DFT results

At the DFT-HSE06 level, rhombohedral ZnSnPAs in No. 160 shows a lowest optical phonon at the zone centre (negative if imaginary) of 59.30 cm⁻¹.
According to DFT-r2SCAN, tetragonal HfRh₄Zn₂In in No. 123 has a resistivity at 300 K of 8 μΩ cm.
According to r²SCAN+rVV10, triclinic C₆H₁₈HgMnN₄Sb₂Se₅ in No. 2 has an electrons per atom (filled shells, Mn 3d) of 5.2, a band centre from the valence band top (filled shells, Mn 3d) of -2.43 eV, an electrons per atom (filled shells, Sb 5s) of 1.8, a band centre from the valence band top (filled shells, Sb 5s) of -8.57 eV, an electrons per atom (filled shells, Sb 5p) of 2.3 and a band centre from the valence band top (filled shells, Sb 5p) of -3.12 eV.
According to DFT-r2SCAN, monoclinic InGaV₂O₈ in No. 12 has a shear modulus (Hill average) of 54.69 GPa, a Young's modulus (Hill average) of 138.7 GPa, a highest zone-centre vibration of the computed cell of 961.5 cm⁻¹, an energy of mixing from InVO4 and GaVO4 in the Cmcm structure of -1.058 meV/atom, a Poisson's ratio (Hill average) of 0.268 and a longitudinal speed of sound in a polycrystal of 6.143 km/s.
According to DFT-r2SCAN, hexagonal Cr₂Nb₃N₆ in No. 193 has a net moment of 0.3 μB per atom.
At the r²SCAN+rVV10 level, monoclinic Na₂Sr₅Cl₁₂ in No. 12 shows an energy above hull of 58 meV/atom, a cohesive energy of 4.17 eV/atom and a density of 2.83 g/cm³.
According to DFT-r2SCAN, the (123̄1) face of hexagonal Ti₃Se₄ in No. 176 has a work function of 4.6 eV.
At the spin-polarised G0W0@r²SCAN (with PBEsol+U's spin-orbit coupling added) level, orthorhombic CrVO₄ in No. 63 (start: r²SCAN) shows a band gap by G0W0 from r2SCAN with spin-orbit coupling of 3.19 eV, a splitting of the conduction edge between the spins by G0W0 from r2SCAN with spin-orbit coupling of 0.00 eV and a margin from the conduction edge up to the lowest empty d level by G0W0 from r2SCAN with spin-orbit coupling of 0.00 eV.